DFT results

With r2SCAN+rVV10, we obtain for AlSb₂S₄Cl in C2/m a V/N of 22.7 Å^3/atom.